Computed values

Task: estimate the SevenNet-l3i5 (machine-learned potential) result for Ni<sub>2</sub>AlSi<sub>3</sub> (space group C222<sub>1</sub>).
Answer: unit-cell volume (Z = 4) 318.3 Å³

Task: estimate the r2SCAN meta-GGA result for HfZr<sub>3</sub>S<sub>8</sub> (space group C222).
Answer: unit-cell volume 573.4 Å³ and number of formula units Z 2

Task: estimate the r2SCAN meta-GGA result for Pd2Sn3 (space group P-3m1).
Answer: unit-cell volume (Z = 1) 107.6 Å³

Q: What does r2SCAN meta-GGA give for BiGa<sub>3</sub>N<sub>4</sub> (space group Pmm2)?
A: The unit-cell volume (Z = 1) is 107.0 Å³ and the volume per atom is 13.37 Å³.

Task: estimate the PET-OMat-S (machine-learned potential) result for Co<sub>2</sub>Cu<sub>3</sub> (space group R-3m).
Answer: unit-cell volume (hexagonal axes, Z = 3) 171.1 Å³

Task: estimate the MACE-MPA-0 (machine-learned potential) result for Ba2AlBiO6 (space group Fm-3m).
Answer: unit-cell volume 564.1 Å³, number of formula units Z 4 and volume per atom 14.10 Å³

Task: estimate the r2SCAN meta-GGA result for SrYMg2 (space group P4/mmm).
Answer: unit-cell volume 127.7 Å³, number of atoms in the cell 4 and volume per atom 31.93 Å³

Q: What does r2SCAN+D3(BJ) give for C<sub>4</sub>H<sub>4</sub>O<sub>2</sub> (space group P-1)?
A: The unit-cell volume (20 atoms) is 195.0 Å³.

Q: What does rev-vdW-DF2 give for BiFeO<sub>3</sub> (space group P4mm) (remark: not the ground state)?
A: The unit-cell volume is 66.82 Å³ and the number of atoms in the cell is 5.

Q: What does r2SCAN+rVV10 give for Rb<sub>11</sub>Ag<sub>3</sub>O<sub>5</sub> (space group C2/m)?
A: The unit-cell volume is 1922 Å³ and the number of atoms in the cell is 76.

Task: estimate the r2SCAN meta-GGA result for In<sub>2</sub>Al (space group P4/mmm).
Answer: unit-cell volume (3 atoms) 71.60 Å³ and volume per atom 23.87 Å³

Q: What does r2SCAN meta-GGA give for AuCuF<sub>6</sub> (space group P2<sub>1</sub>/c)?
A: The unit-cell volume is 226.9 Å³ and the number of formula units Z is 2.

Task: estimate the PET-OMat-S (machine-learned potential) result for Zr<sub>4</sub>IrPdP<sub>2</sub> (space group Pm).
Answer: unit-cell volume 146.0 Å³ and number of atoms in the cell 8

Task: estimate the MACE-MPA-0 (machine-learned potential) result for ordered Cd<sub>0.5</sub>Hg<sub>0.5</sub>CaS<sub>2</sub> (space group P3m1).
Answer: unit-cell volume 233.8 Å³ and number of atoms in the cell 8

Q: What does r2SCAN+SOC give for ZrAuAl (space group P63mc)?
A: The unit-cell volume is 112.1 Å³ and the number of formula units Z is 2.

Task: estimate the HSE06+D3 result for C<sub>4</sub>H<sub>6</sub>N<sub>2</sub>Te<sub>3</sub> (space group P2<sub>1</sub>/c).
Answer: unit-cell volume (Z = 8) 1967 Å³

Q: What does r2SCAN+rVV10 give for NaTlS<sub>3</sub> (space group Cm)?
A: The unit-cell volume is 252.4 Å³ and the number of formula units Z is 2.

Task: estimate the DFT (PBEsol) result for Ag<sub>2</sub>Au (space group Cmcm).
Answer: unit-cell volume 201.4 Å³ and number of atoms in the cell 12

Q: What does MACE-MPA-0 (machine-learned potential) give for Mg<sub>3</sub>Cd<sub>4</sub>S<sub>5</sub>Se<sub>2</sub> (space group R3m)?
A: The unit-cell volume (hexagonal axes, 42 atoms) is 1097 Å³.

Q: What does PBE+D3(BJ) give for ordered AuBr<sub>0.5</sub>Cl<sub>0.5</sub> (space group I-4m2)?
A: The unit-cell volume (16 atoms) is 420.3 Å³.

Q: What does DFT-LDA give for MgS (space group P4<sub>2</sub>/mnm)?
A: The unit-cell volume (8 atoms) is 182.3 Å³.

Q: What does PET-MAD-S 1.6 (machine-learned potential) give for Cu<sub>2</sub>Se (space group F-43m)?
A: The unit-cell volume (12 atoms) is 190.0 Å³.

Task: estimate the rev-vdW-DF2 result for NbMo3 (space group Fm-3m).
Answer: unit-cell volume 257.4 Å³ and number of formula units Z 4

Q: What does r2SCAN+SOC give for Hf<sub>3</sub>Ga<sub>2</sub> (space group P4/mbm)?
A: The unit-cell volume (10 atoms) is 190.8 Å³ and the volume per atom is 19.08 Å³.

Task: estimate the r2SCAN+rVV10 result for PdCo2PtGe2 (space group P3m1).
Answer: unit-cell volume 80.50 Å³ and number of formula units Z 1

Q: What does optPBE-vdW give for tetragonal Bi3Sr4Rb3KAs (space group #107)?
A: The unit-cell volume is 1095 Å³ and the number of atoms in the cell is 24.

Task: estimate the r2SCAN+SOC result for Sc<sub>2</sub>NbAlC (space group P4/mmm).
Answer: unit-cell volume 85.47 Å³ and number of formula units Z 1

Task: estimate the SevenNet-l3i5 (machine-learned potential) result for Ta2Nb2VN5 (space group C2/m).
Answer: unit-cell volume (20 atoms) 210.4 Å³

Q: What does DFT-LDA give for Sc<sub>2</sub>TiN<sub>2</sub> (space group Immm)?
A: The unit-cell volume (Z = 2) is 123.7 Å³ and the volume per atom is 12.37 Å³.

Q: What does PET-OMat-S (machine-learned potential) give for La<sub>2</sub>Mg<sub>17</sub> (space group R-3m)?
A: The unit-cell volume (hexagonal axes) is 1412 Å³, the number of atoms in the cell is 57 and the volume per atom is 24.77 Å³.

Q: What does r2SCAN+rVV10 give for GdLuCu<sub>2</sub>Se<sub>4</sub> (space group P2<sub>1</sub>/m)?
A: The unit-cell volume (16 atoms) is 364.8 Å³.

Task: estimate the PET-OMAD-S (machine-learned potential) result for CdTi<sub>2</sub>Si (space group R-3m).
Answer: unit-cell volume (hexagonal axes) 216.4 Å³ and number of atoms in the cell 12